First-principles data

compound	space group	theory	remark	result
delafossite LaCuO2	R-3m	r2SCAN+rVV10	-	unit cell volume (hexagonal axes, 12 atoms) 215.0 Å³
CaB2O3F2	P31m	HSE06 hybrid DFT	-	cell volume V 75.62 Å³; number of formula units Z 1
rhombohedral F6 Sr1 V1	R$\bar{3}$m	SevenNet-l3i5+D3(BJ) (machine-learned potential)	-	cell volume (hexagonal axes, 24 atoms) 315.2 Å³
orthorhombic barium magnesium fluoride	Cmc2$_{1}$	r2SCAN meta-GGA	-	unit cell volume 347.5 Å³; number of formula units Z 4; volume per atom 14.48 Å³
monoclinic Hf1 Li2 O6 W1	Pc	r2SCAN meta-GGA	-	unit cell volume (Z = 2) 218.6 Å³; volume per atom 10.93 Å³
cubic SrSnO3	Pm-3m	r2SCAN meta-GGA	doubtful	cell volume 67.03 Å³; number of atoms in the cell 5
rhombohedral Sb3 Sc2 Si5	R3m	r2SCAN+rVV10	-	unit cell volume (hexagonal axes) 702.9 Å³; number of formula units Z 3; volume per atom 23.43 Å³
cubic Ir1 La1 S1	P2$_{1}$3	r2SCAN meta-GGA	-	cell volume V 248.3 Å³; number of atoms in the cell 12; volume per atom 20.69 Å³
tetragonal Nb7 Si1	I4/mmm	AM05	-	conventional cell volume (16 atoms) 270.0 Å³; volume per atom 16.88 Å³
monoclinic Na1 O4 V2	C2/c	r2SCANh	-	unit-cell volume (Z = 4) 327.0 Å³; volume per atom 11.68 Å³
tetragonal Ca5 Mn2 Na4 Te9	I4/mmm	r2SCAN meta-GGA	-	unit cell volume 1220 Å³; number of atoms in the cell 40; volume per atom 30.50 Å³
triclinic Br2 Ca3 O4 Si1	P$\bar{1}$	GGA-PBEsol	-	unit cell volume 350.8 Å³; number of formula units Z 2; volume per atom 17.54 Å³
tetragonal Cd1 Rh1 Zr4	P4/mmm	r2SCAN meta-GGA	-	cell volume V 125.7 Å³; number of formula units Z 1
CaAgBi2	P4/nmm	r2SCAN+rVV10	-	volume of the conventional unit cell 213.9 Å³; number of atoms in the cell 8; volume per atom 26.74 Å³
hexagonal Al1 Nb1 Ni6	P$\bar{6}$m2	GGA-PBEsol	-	cell volume 91.28 Å³; number of atoms in the cell 8
NiSiF6	R-3	r2SCAN+U	-	unit cell volume (hexagonal axes) 258.7 Å³; number of atoms in the cell 24; volume per atom 10.78 Å³
tetragonal O4 Ru1 V1	P$\bar{4}$2$_{1}$m	r2SCAN meta-GGA	-	unit cell volume 120.2 Å³; number of atoms in the cell 12; volume per atom 10.02 Å³
rhombohedral ordered PbS$_{0.25}$Se$_{0.75}$	R$\bar{3}$m	rev-vdW-DF2	-	unit cell volume (hexagonal axes, 24 atoms) 714.4 Å³
InAl2P2As	Cm	GGA-PBEsol	-	unit cell volume (12 atoms) 273.1 Å³
monoclinic Ho1 Na3 Pr2 Se6	C2/m	r2SCAN+rVV10	-	unit-cell volume 635.5 Å³; number of formula units Z 2
Ca4Sn2SeO7	Pm	GGA-PBEsol	-	volume of the unit cell 201.6 Å³; number of formula units Z 1
tetragonal Cr1 Hf1 Rh14	P4/mmm	r2SCAN meta-GGA	-	volume of the conventional unit cell (16 atoms) 224.8 Å³
rhombohedral Np3 S8 Tl3 Zr1	R$\bar{3}$m	r2SCAN+rVV10	-	unit cell volume (hexagonal axes) 1248 Å³; number of formula units Z 3; volume per atom 27.73 Å³
monoclinic Br2 Cd1 O2 Sn2	C2/m	rev-vdW-DF2	-	unit cell volume 318.4 Å³; number of atoms in the cell 14
tetragonal Mo1 Rh8	I4/mmm	PET-OMAD-S (machine-learned potential)	-	conventional cell volume 245.4 Å³; number of formula units Z 2
hexagonal La1 Pd2 Zn1	P6$_{3}$/mmc	GGA-PBEsol	-	unit cell volume (Z = 2) 157.6 Å³; volume per atom 19.70 Å³
Rb4PtC2I2	C2/m	r2SCAN+rVV10	-	unit-cell volume (Z = 2) 681.7 Å³
orthorhombic Cu1 Mn3 Po4	Pccm	r2SCAN meta-GGA	-	cell volume (16 atoms) 489.4 Å³; volume per atom 30.59 Å³
Heusler TiCo$_{2}$Mn	-	DFT-LDA	-	volume of the unit cell (16 atoms) 183.1 Å³
orthorhombic Fe1 Mn3 O14 Sr6	Amm2	r2SCAN meta-GGA	-	volume of the unit cell (48 atoms) 581.8 Å³
ZrPtSn	F-43m	r2SCAN+rVV10	-	unit cell volume 256.9 Å³; number of atoms in the cell 12
trigonal ordered Cd$_{0.5}$Zn$_{0.5}$S$_{0.75}$Se$_{0.25}$	P3m1	GGA-PBEsol	-	cell volume (8 atoms) 181.7 Å³; volume per atom 22.71 Å³